Computed values

compound, symmetry, method, result
orthorhombic KNaMnO2, No. 66, r2SCAN+U, modulus of elasticity in shear 28.6 GPa; Young's modulus 73.7 GPa; Poisson ratio (ν) 0.29; ρ 3.20 g/cm3; B 54.7 GPa; universal elastic anisotropy index 0.42
orthorhombic Cs4PdTe2Cl2, No. 65, r2SCAN+rVV10, formation enthalpy -1.56 eV/atom